First-principles data

## CaAl2SiO6 in Cc, P at the Si position
DFT-HSE06 results
ε(+1/−1) − E_v: 4.71 eV
E_c − ε(+1/−1): 1.94 eV

## BaYAgSe3 in Cmcm, N on Se's site, site 4c at 0 0.08 0.25
DFT-HSE06 results
remark: further charges may be stable
ε(+2/−1) − E_v: 0.04 eV
E_c − ε(+2/−1): 2.03 eV

## CdSe in P63mc, F on Se's site, site 2b at 1/3 2/3 0.44
r2SCAN+rVV10 with HSE06 band edges results
ε(+1/0) − E_v: 1.54 eV
E_c − ε(+1/0): 0.02 eV

## Ba2InO3F in P4/nmm, Sm at the In position
r2SCAN with HSE06 band edges results
remark: 4f levels left out
ε(+1/0) − E_v: 0.20 eV
E_c − ε(+1/0): 3.42 eV

## Cu2Al2TeSe3 in C2, Cu on Al's site
DFT-HSE06 results
ε(−1/−2) − E_v: 1.00 eV
E_c − ε(−1/−2): 1.09 eV

## gallium arsenide GaAs, N at the As position adjacent to a H interstitial defect
DFT-HSE06 results
remark: the host may rearrange around N_As–H_i(-1)
ε(0/−1) − E_v: 1.09 eV
E_c − ε(0/−1): 0.26 eV

## magnesium cadmium telluride MgCdTe2 in Pmc21, Al at the Mg position
DFT-HSE06 results
remark: further charges may be stable
ε(+1/−1) − E_v: 2.37 eV
E_c − ε(+1/−1): 0.04 eV

## chalcopyrite GaAlN2, N-on-Al antisite defect
DFT-HSE06 results
ε(+2/+1) − E_v: 1.26 eV
E_c − ε(+2/+1): 2.97 eV
ε(+1/0) − E_v: 2.31 eV
E_c − ε(+1/0): 1.92 eV
ε(0/−1) − E_v: 2.71 eV
E_c − ε(0/−1): 1.52 eV

## Ti3O3N2 in Cmcm, Cr at the Ti position, Wyck. 8f, x/a = 0, y/b = 0.14, z/c = 0.55
r2SCAN with HSE06 band edges results
ε(+2/+1) − E_v: 0.64 eV
E_c − ε(+2/+1): 2.10 eV
ε(+1/0) − E_v: 1.04 eV
E_c − ε(+1/0): 1.69 eV
ε(0/−1) − E_v: 1.36 eV
E_c − ε(0/−1): 1.37 eV

## brookite TiO2 in Pbca, Ti vacancy
DFT-HSE06 results
ε(+4/+3) − E_v: 0.94 eV
E_c − ε(+4/+3): 2.93 eV

## alpha-Al2O3 in R-3c, La on Al's site next to La on Al's site
DFT-r2SCAN results
ε(+2/+1) − E_v: -0.09 eV
ε(+1/0) − E_v: 0.60 eV
ε(0/−1) − E_v: 7.15 eV

## beta-Ga2O3, N at the O position adjacent to Sn at the Ga position
PBE0 results
ε(+2/+1) − E_v: 1.53 eV
ε(+1/0) − E_v: 2.11 eV

## wurtzite-derived Mg2SbN3 in Cmc21, N vacancy, site 8b at 0.16 0.17 0.39
DD-RSH-CAM results
remark: further charges may be stable
ε(+2/+1) − E_v: 0.35 eV
E_c − ε(+2/+1): 2.98 eV
ε(+1/0) − E_v: 3.28 eV
E_c − ε(+1/0): 0.04 eV

## Y3ScO6 in Cmc21, Ni on Sc's site
DFT-HSE06 results
ε(0/−1) − E_v: 1.95 eV
E_c − ε(0/−1): 3.44 eV
ε(−1/−2) − E_v: 3.22 eV
E_c − ε(−1/−2): 2.17 eV
ε(−2/−3) − E_v: 5.15 eV
E_c − ε(−2/−3): 0.25 eV

## mercury cadmium telluride HgCd7Te8 in F-43m, Li at the Hg position
DD-RSH-CAM results
ε(0/−1) − E_v: 0.06 eV
E_c − ε(0/−1): 1.59 eV

## α-BiTaO4, N at the O position, 8e Wyckoff site, (x, y, z) = (0.08, 0.1, 0.91)
DFT-HSE06 results
remark: further charges may be stable
ε(+3/−1) − E_v: 1.72 eV
E_c − ε(+3/−1): 2.73 eV

## barium calcium palladium oxide Ba2CaPd3O6 in Fmmm, Sm at the Ca position
r2SCAN with HSE06 band edges results
remark: further charges may be stable; 4f levels left out
ε(+1/0) − E_v: 1.97 eV
E_c − ε(+1/0): 1.09 eV

## monoclinic ZrO2 in P21/c, Cl on O's site next to La on Zr's site
DFT-r2SCAN results
ε(+4/+2) − E_v: -0.16 eV
ε(+2/0) − E_v: -0.01 eV
ε(0/−1) − E_v: 4.11 eV

## amorphous TeO2, Al on Te's site, mean over sites
DFT-r2SCAN results
remark: the same calculation in HSE06 failed its lab check; a learned potential made the glass
ε(0/−1) − E_v: 0.39 eV

## monoclinic As2Se3 in P21/c, N on Se's site, site 4e at 0.13 0.62 0.6
r2SCAN+rVV10 with HSE06 band edges results
remark: further charges may be stable
ε(+1/−1) − E_v: 0.42 eV
E_c − ε(+1/−1): 1.58 eV

## 2H-WSe2 in P63/mmc, Cr interstitial defect
DFT-HSE06 results
remark: further charges may be stable
ε(+2/+1) − E_v: 0.08 eV
E_c − ε(+2/+1): 1.44 eV

## Ag2Ga2Te3Se in C2, F at the Se position
r2SCAN+rVV10 with HSE06 band edges results
ε(+1/−1) − E_v: 0.72 eV
E_c − ε(+1/−1): 0.53 eV

## magnesium cadmium sulfide MgCd2S3 in Imm2, N at the S position, site multiplicity 2, Wyckoff letter b, coordinates 0, 0.5, 0.27
r2SCAN with HSE06 band edges results
remark: further charges may be stable
ε(+3/+2) − E_v: 0.07 eV
E_c − ε(+3/+2): 2.70 eV
ε(0/−1) − E_v: 0.88 eV
E_c − ε(0/−1): 1.90 eV

## amorphous O0.6364La0.1818Si0.1818, P at the Si position, site-averaged
DFT-HSE06 results
remark: this method failed its lab check; a learned potential made the glass
ε(+1/−1) − E_v: 4.42 eV
E_c − ε(+1/−1): 1.42 eV

## zinc-blende ZnSe in F-43m, vacancy of Zn next to a vacancy of Zn
DFT-r2SCAN results
remark: v_Zn–v_Zn can rearrange into a lower defect
ε(−2/−3) − E_v: 0.99 eV
ε(−3/−4) − E_v: 1.84 eV

## BaTe4O9 in C2/c, Cl at the O position, Wyck. 8f, x/a = 0.11, y/b = 0.26, z/c = 0.43
r2SCAN with HSE06 band edges results
ε(+1/−1) − E_v: 2.42 eV
E_c − ε(+1/−1): 1.88 eV

## monoclinic HfO2 in P21/c, Ba at the Hf position adjacent to Lu at the Hf position
DFT-HSE06 results
remark: the host may rearrange around Ba_Hf–Lu_Hf(-1)
ε(−1/−3) − E_v: 1.89 eV
E_c − ε(−1/−3): 3.80 eV

## 21R-SiC in R3m, Si vacancy, Wyckoff position 3a (0, 0, 0.62)
r2SCAN with HSE06 band edges results
ε(+2/+1) − E_v: 1.50 eV
E_c − ε(+2/+1): 1.23 eV
ε(+1/−1) − E_v: 1.77 eV
E_c − ε(+1/−1): 0.96 eV
ε(−1/−2) − E_v: 2.46 eV
E_c − ε(−1/−2): 0.27 eV

## Ca4GeN4 in P21/c, H interstitial defect
r2SCAN with HSE06 band edges results
ε(+1/−1) − E_v: 1.68 eV
E_c − ε(+1/−1): 0.78 eV

## Ti2O(PO4)2 in P-1, Cl at the O position, 2i Wyckoff site with reduced coordinates (0.13, 0.78, 0.98)
DFT-HSE06 results
remark: further charges may be stable
ε(+1/0) − E_v: 3.80 eV
E_c − ε(+1/0): 1.00 eV

## MgTi2O2(PO4)2 in P21/c, interstitial Ti
DFT-HSE06 results
ε(+4/+3) − E_v: 1.81 eV
E_c − ε(+4/+3): 3.26 eV
ε(+3/+2) − E_v: 2.46 eV
E_c − ε(+3/+2): 2.61 eV

## RbSmMo2O8 in Pbcn, F on O's site, site 8d at 0.24 0.41 0.68
r2SCAN with HSE06 band edges results
remark: 4f levels left out
ε(+1/0) − E_v: 3.83 eV
E_c − ε(+1/0): 1.28 eV